Within r²SCAN, Y3Zn2Al (P4/mmm) is found to have a N(E) within ~0.2 eV of EF of 0.729 states/eV per atom.
NiIn6Bi2(10-10) surface (P-62m) (d_slab = 13.8 Å) was studied in GGA-PBEsol, where its N(E) within ~0.2 eV of EF equals 0.507 states/eV per atom.
Within AM05, Nb2CSb MAX phase is found to have a N(E) within ~0.2 eV of EF of 0.591 states/eV per atom.
Within rSCAN, rock-salt NbC ([110]–[001] shear strain: +1.8%) is found to have a N(E) within ~0.2 eV of EF of 0.351 states/eV per atom, an average vF of 8.389 10⁵ m/s, an energy difference ΔE with respect to the unstrained lattice of 2.020 meV per atom and a σ_shear of 3.245 GPa.
Within GGA-PBEsol, SrRhF6(11-20) surface (R-3m) (d_slab = 7.2 Å) is found to have a N(E) within ~0.2 eV of EF of 0.917 states/eV per atom, a degree of spin polarisation around EF of -97.72 % and a max. atomic spin moment ms of 0.575 Bohr magnetons.
Within GGA-PBEsol, ScIrZn2 (I4/mmm) is found to have a N(E) within ~0.2 eV of EF of 0.345 states/eV per atom, an average vF of 6.645 10⁵ m/s, a shear modulus (VRH average) of 54.30 GPa, a Young's modulus (Voigt–Reuss–Hill average) of 145.3 GPa, an elastic tensor component C11 of 200.7 GPa and an elastic tensor component C12 of 138.7 GPa.
Within HSE, SrLaPt2Ge6 (Amm2) is found to have a N(E) within ~0.2 eV of EF of 0.266 states/eV per atom.
AuSn2Sb (R-3m) ((0001) biaxial strain, ε∥ = +3%, ε⊥ = 0) was studied in r²SCAN, where its N(E) within ~0.2 eV of EF equals 0.435 states/eV per atom, its average vF equals 9.646 10⁵ m/s, its energy difference ΔE with respect to the unstrained lattice equals 18.25 meV per atom and its half-trace of the in-plane stress tensor (compression negative) equals 3.604 GPa.
HfInSe2(11-20) surface (R3m) (d_slab = 5.4 Å) was studied in DFT-LDA, where its N(E) within ~0.2 eV of EF equals 0.374 states/eV per atom.
Within AM05, KScRu2O6 (P4/mmm) (6 GPa) is found to have a N(E) within ~0.2 eV of EF of 0.586 states/eV per atom.
Ta2B (I4/mcm) (+3% strain applied along the [100] axis) was studied in WC, where its N(E) within ~0.2 eV of EF equals 0.488 states/eV per atom.
Within GGA-PBEsol, Ga2Al2AsSb3 (P3m1) (biaxially strained by +1% in the (11-20) plane) is found to have a N(E) within ~0.2 eV of EF of 0.033 states/eV per atom, an energy difference ΔE with respect to the unstrained lattice of 1.909 meV per atom and a half-trace of the in-plane stress tensor (compression negative) of 1.116 GPa.
Nb5W4 (I4/mmm) (biaxially strained by -0.5% in the (001) plane) was studied in OFR2, where its N(E) within ~0.2 eV of EF equals 0.777 states/eV per atom, its energy difference ΔE with respect to the unstrained lattice equals 1.213 meV per atom and its half-trace of the in-plane stress tensor (compression negative) equals -1.949 GPa.
CaInVF6 (P312) (+1% strain applied along the [0001] axis) was studied in GGA-PBEsol, where its N(E) within ~0.2 eV of EF equals 0.906 states/eV per atom, its degree of spin polarisation around EF equals 100 %, its max. atomic spin moment ms equals 1.854 Bohr magnetons, its energy difference ΔE with respect to the unstrained lattice equals -0.065 meV per atom and its stress along the uniaxial loading direction (positive for tension) equals 0.179 GPa.
Mg2Cu (P-3m1) was studied in WC, where its N(E) within ~0.2 eV of EF equals 0.349 states/eV per atom.
Within r²SCAN, CaIr2O6 (P-31m) is found to have a N(E) within ~0.2 eV of EF of 0.522 states/eV per atom, a degree of spin polarisation around EF of -82.44 % and a max. atomic spin moment ms of 0.918 Bohr magnetons.
Within N12, FeCo2Pt4Ni (P2/m) (+0.5% biaxial strain in the (100) plane) is found to have a N(E) within ~0.2 eV of EF of 1.181 states/eV per atom, a degree of spin polarisation around EF of -60.32 % and a max. atomic spin moment ms of 2.780 Bohr magnetons.
Within r²SCAN, ZrCuAg (P4/nmm) (same cell size and shape as ZrPdAg) is found to have a N(E) within ~0.2 eV of EF of 0.504 states/eV per atom, a directionally averaged bare plasma frequency of 3.939 eV, an unscreened plasma energy in the basal plane of 4.018 eV, a bare c-axis plasma frequency ωp,c of 3.776 eV, a bulk resistivity × MFP, directional mean of 15.38 10⁻¹⁶ Ω m² and a bulk resistivity × MFP, basal plane of 15.12 10⁻¹⁶ Ω m².
V2AgCu (P4mm) was studied in WC, where its N(E) within ~0.2 eV of EF equals 1.082 states/eV per atom and its average vF equals 2.646 10⁵ m/s.
Within WC, HfPtNiCu (Pmmm) is found to have a N(E) within ~0.2 eV of EF of 0.787 states/eV per atom and an average vF of 2.954 10⁵ m/s.
Within HISS, 3R-Ta2CS2 ((0001) biaxial strain, ε∥ = +3%, ε⊥ = 0) is found to have a N(E) within ~0.2 eV of EF of 0.227 states/eV per atom.
TiAuSi2 (P4/mmm) was studied in HISS+SOC, where its N(E) within ~0.2 eV of EF equals 0.340 states/eV per atom and its average vF equals 6.009 10⁵ m/s.
Heusler Co2MnSb (6 GPa) was studied in r²SCAN, where its N(E) within ~0.2 eV of EF equals 0.188 states/eV per atom, its average vF equals 8.472 10⁵ m/s, its degree of spin polarisation around EF equals 99.98 % and its max. atomic spin moment ms equals 3.632 Bohr magnetons.
WMoSn (I4/mmm) (1.5 GPa) was studied in AM05, where its N(E) within ~0.2 eV of EF equals 0.323 states/eV per atom.
ordered HfAs0.5P0.5(11-20) surface (R3m) (d_slab = 5.5 Å) was studied in GGA-PBEsol, where its N(E) within ~0.2 eV of EF equals 0.490 states/eV per atom.
Within r²SCAN, Ti6CuTe2 (P-62m) is found to have a N(E) within ~0.2 eV of EF of 0.589 states/eV per atom.
Within DFT-LDA, LiTl2TiCl6(10-10) surface (P-3m1) (d_slab = 17.8 Å) is found to have a N(E) within ~0.2 eV of EF of 0.706 states/eV per atom, a degree of spin polarisation around EF of 99.98 % and a max. atomic spin moment ms of 0.833 Bohr magnetons.
Within HLE17, TiWPtAl3 (Amm2) (-2% strain applied along the [010] axis) is found to have a N(E) within ~0.2 eV of EF of 0.375 states/eV per atom.
The (110) surface of CaLaYAg (P4mm) (5.1 Å film) was studied in GGA-PBEsol, where its N(E) within ~0.2 eV of EF equals 1.102 states/eV per atom.
Within DFT-LDA, SrNiRuGe2 (I-4m2) is found to have a N(E) within ~0.2 eV of EF of 0.381 states/eV per atom.
SmCu2Ge2 (I4/mmm) was studied in HISS (remark: not the ground state), where its N(E) within ~0.2 eV of EF equals 0.306 states/eV per atom, its degree of spin polarisation around EF equals 13.21 % and its max. atomic spin moment ms equals 5.841 Bohr magnetons.
PdSe2 (Pnnm) was studied in r²SCAN, where its N(E) within ~0.2 eV of EF equals 0.531 states/eV per atom, its directionally averaged bare plasma frequency equals 4.478 eV and its bulk resistivity × MFP, directional mean equals 13.99 10⁻¹⁶ Ω m².